Calculated properties

DFT-r2SCAN gives Zn₂LaPN₄ (space group I4̄2m) (remark: signs depend on the cell's orientation) an ionic contribution to the Pockels coefficient r63 of 1.06 pm/V and an ionic contribution to the Pockels coefficient r41 of 0.44 pm/V.

DFT-r2SCAN gives Al₃CuSe₅ (space group P1) (remark: signs depend on the cell's orientation) an ionic contribution to the Pockels coefficient r31 of -0.38 pm/V, an ionic contribution to the Pockels coefficient r21 of 0.41 pm/V, an ionic contribution to the Pockels coefficient r53 of -0.34 pm/V, an ionic contribution to the Pockels coefficient r41 of 0.26 pm/V, an ionic contribution to the Pockels coefficient r62 of 0.33 pm/V and an ionic contribution to the Pockels coefficient r63 of 0.21 pm/V.

r2SCAN and r2SCAN+rVV10 predicts that GaInZnTe₄ (space group I4̄) (remark: signs depend on the cell's orientation) has an ionic contribution to the Pockels coefficient r63 of -0.88 pm/V, an ionic contribution to the Pockels coefficient r41 of 0.07 pm/V, an ionic contribution to the Pockels coefficient r51 of 0.24 pm/V and an ionic contribution to the Pockels coefficient r13 of 0.02 pm/V.

DFT-r2SCAN predicts that TaLi₇O₆ (space group R3) (remark: signs depend on the cell's orientation) has an ionic contribution to the Pockels coefficient r22 of 0.43 pm/V, an ionic contribution to the Pockels coefficient r33 of 0.51 pm/V, an ionic contribution to the Pockels coefficient r51 of 0.33 pm/V, an ionic contribution to the Pockels coefficient r11 of 0.16 pm/V, an ionic contribution to the Pockels coefficient r41 of -0.18 pm/V and an ionic contribution to the Pockels coefficient r13 of -0.09 pm/V.

DFT-r2SCAN gives niocalite (NbCa₇Si₄O₁₇F) (remark: signs depend on the cell's orientation) an ionic contribution to the Pockels coefficient r51 of 1.06 pm/V, an ionic contribution to the Pockels coefficient r11 of -0.84 pm/V, an ionic contribution to the Pockels coefficient r31 of -0.58 pm/V, an ionic contribution to the Pockels coefficient r53 of -0.25 pm/V, an ionic contribution to the Pockels coefficient r21 of -0.19 pm/V and an ionic contribution to the Pockels coefficient r23 of -0.31 pm/V.

r2SCAN and r2SCAN+rVV10 gives BeCd₃Se₄ (space group P4̄3m) (remark: signs depend on the cell's orientation) an ionic contribution to the Pockels coefficient r41 of -0.81 pm/V.

r2SCAN and r2SCAN+rVV10 gives SnAl₂Te (space group I4̄2d) (remark: signs depend on the cell's orientation) an ionic contribution to the Pockels coefficient r63 of 0.03 pm/V and an ionic contribution to the Pockels coefficient r41 of -0.20 pm/V.

DFT-r2SCAN predicts that TiZr₃O₈ (space group I4̄2m) (remark: signs depend on the cell's orientation) has an ionic contribution to the Pockels coefficient r41 of -2.09 pm/V and an ionic contribution to the Pockels coefficient r63 of 0.11 pm/V.

DFT-r2SCAN predicts that ScAl7N8 (space group Cm) (remark: signs depend on the cell's orientation) has an ionic contribution to the Pockels coefficient r11 of 1.28 pm/V, an ionic contribution to the Pockels coefficient r23 of -0.35 pm/V, an ionic contribution to the Pockels coefficient r42 of -0.35 pm/V, an ionic contribution to the Pockels coefficient r33 of 0.34 pm/V, an ionic contribution to the Pockels coefficient r21 of -0.50 pm/V and an ionic contribution to the Pockels coefficient r31 of -0.47 pm/V.

DFT-r2SCAN predicts that HgMg₃S₄ (space group Pmn2₁) (remark: signs depend on the cell's orientation) has an ionic contribution to the Pockels coefficient r33 of 0.66 pm/V, an ionic contribution to the Pockels coefficient r13 of -0.71 pm/V, an ionic contribution to the Pockels coefficient r51 of -0.55 pm/V, an ionic contribution to the Pockels coefficient r23 of -0.42 pm/V and an ionic contribution to the Pockels coefficient r42 of -0.35 pm/V.

DFT-r2SCAN predicts that sulvanite-type VCu₃Se₄ (remark: signs depend on the cell's orientation) has an ionic contribution to the Pockels coefficient r41 of -0.24 pm/V.

DFT-r2SCAN predicts that half-Heusler NiTbSb (remark: signs depend on the cell's orientation) has an ionic contribution to the Pockels coefficient r41 of -0.72 pm/V.

DFT-r2SCAN gives CdZnSeS (space group R3m) (remark: signs depend on the cell's orientation) an ionic contribution to the Pockels coefficient r33 of -0.36 pm/V, an ionic contribution to the Pockels coefficient r22 of 0.91 pm/V, an ionic contribution to the Pockels coefficient r51 of 0.60 pm/V and an ionic contribution to the Pockels coefficient r13 of 0.27 pm/V.

DFT-r2SCAN gives AlBaBO₄ (space group Cm) (remark: signs depend on the cell's orientation) an ionic contribution to the Pockels coefficient r62 of -3.62 pm/V, an ionic contribution to the Pockels coefficient r42 of -2.75 pm/V, an ionic contribution to the Pockels coefficient r33 of 2.15 pm/V, an ionic contribution to the Pockels coefficient r11 of 1.48 pm/V, an ionic contribution to the Pockels coefficient r21 of -1.80 pm/V and an ionic contribution to the Pockels coefficient r23 of -1.42 pm/V.

DFT-r2SCAN predicts that Sn₂Ni₂NbSc (space group R3m) (remark: signs depend on the cell's orientation) has an ionic contribution to the Pockels coefficient r33 of 0.62 pm/V, an ionic contribution to the Pockels coefficient r22 of -0.50 pm/V, an ionic contribution to the Pockels coefficient r13 of -0.12 pm/V and an ionic contribution to the Pockels coefficient r51 of -0.28 pm/V.

DFT-r2SCAN gives delta-AlO₃H₃ (remark: signs depend on the cell's orientation) an ionic contribution to the Pockels coefficient r41 of 0.22 pm/V, an ionic contribution to the Pockels coefficient r63 of -0.35 pm/V and an ionic contribution to the Pockels coefficient r52 of 0.16 pm/V.

DFT-r2SCAN gives Hf₄Ca₄O₁₁ (space group Pm) (remark: signs depend on the cell's orientation) an ionic contribution to the Pockels coefficient r31 of 5.37 pm/V, an ionic contribution to the Pockels coefficient r53 of 3.91 pm/V, an ionic contribution to the Pockels coefficient r11 of 4.53 pm/V, an ionic contribution to the Pockels coefficient r51 of -3.41 pm/V, an ionic contribution to the Pockels coefficient r13 of -2.92 pm/V and an ionic contribution to the Pockels coefficient r42 of -2.02 pm/V.

DFT-r2SCAN predicts that half-Heusler ZnLiAs (remark: signs depend on the cell's orientation) has an ionic contribution to the Pockels coefficient r41 of 1.39 pm/V.

DFT-r2SCAN gives Al₅O₃N₃ (space group Pmm2) (remark: signs depend on the cell's orientation) an ionic contribution to the Pockels coefficient r13 of 0.81 pm/V, an ionic contribution to the Pockels coefficient r23 of -0.67 pm/V and an ionic contribution to the Pockels coefficient r42 of -0.59 pm/V.

DFT-r2SCAN gives HgB₄O₇ (space group Pmn2₁) (remark: signs depend on the cell's orientation) an ionic contribution to the Pockels coefficient r13 of 3.29 pm/V, an ionic contribution to the Pockels coefficient r23 of 2.43 pm/V, an ionic contribution to the Pockels coefficient r33 of 4.56 pm/V, an ionic contribution to the Pockels coefficient r42 of 1.49 pm/V and an ionic contribution to the Pockels coefficient r51 of 0.81 pm/V.

DFT-r2SCAN predicts that Ag₃NSeO₃ (space group R3c) (remark: signs depend on the cell's orientation) has an ionic contribution to the Pockels coefficient r33 of 3.91 pm/V, an ionic contribution to the Pockels coefficient r13 of -2.42 pm/V, an ionic contribution to the Pockels coefficient r22 of 0.95 pm/V and an ionic contribution to the Pockels coefficient r51 of -0.36 pm/V.

DFT-r2SCAN predicts that Ga₂ZnSe₃S (space group P1) (remark: signs depend on the cell's orientation) has an ionic contribution to the Pockels coefficient r41 of 0.28 pm/V, an ionic contribution to the Pockels coefficient r52 of 0.27 pm/V, an ionic contribution to the Pockels coefficient r63 of 0.16 pm/V, an ionic contribution to the Pockels coefficient r51 of -0.19 pm/V, an ionic contribution to the Pockels coefficient r43 of 0.14 pm/V and an ionic contribution to the Pockels coefficient r23 of 0.08 pm/V.

DFT-r2SCAN gives hardystonite (ZnCa₂Si₂O₇) (remark: signs depend on the cell's orientation) an ionic contribution to the Pockels coefficient r41 of 0.52 pm/V and an ionic contribution to the Pockels coefficient r63 of 0.13 pm/V.

DFT-r2SCAN predicts that MgSrSi₂P₄ (space group I4̄) (remark: signs depend on the cell's orientation) has an ionic contribution to the Pockels coefficient r51 of 0.08 pm/V, an ionic contribution to the Pockels coefficient r63 of -0.60 pm/V, an ionic contribution to the Pockels coefficient r13 of -0.40 pm/V and an ionic contribution to the Pockels coefficient r41 of 0.55 pm/V.

DFT-r2SCAN gives Be₂Ge₂As₃P (space group C2) (remark: signs depend on the cell's orientation) an ionic contribution to the Pockels coefficient r61 of -0.36 pm/V, an ionic contribution to the Pockels coefficient r12 of -0.35 pm/V, an ionic contribution to the Pockels coefficient r41 of 0.08 pm/V, an ionic contribution to the Pockels coefficient r63 of 0.21 pm/V, an ionic contribution to the Pockels coefficient r43 of 0.16 pm/V and an ionic contribution to the Pockels coefficient r52 of 0.21 pm/V.

DFT-r2SCAN gives Zr₃HfO₈ (space group P1) (remark: signs depend on the cell's orientation) an ionic contribution to the Pockels coefficient r32 of 7.58 pm/V, an ionic contribution to the Pockels coefficient r22 of -6.35 pm/V, an ionic contribution to the Pockels coefficient r12 of 2.24 pm/V, an ionic contribution to the Pockels coefficient r43 of 1.21 pm/V, an ionic contribution to the Pockels coefficient r61 of 0.83 pm/V and an ionic contribution to the Pockels coefficient r33 of -0.30 pm/V.

DFT-r2SCAN gives CuLa₃GeS₇ (space group P6₃) (remark: signs depend on the cell's orientation) an ionic contribution to the Pockels coefficient r33 of -1.03 pm/V, an ionic contribution to the Pockels coefficient r51 of -0.01 pm/V, an ionic contribution to the Pockels coefficient r13 of 0.19 pm/V and an ionic contribution to the Pockels coefficient r41 of 0.20 pm/V.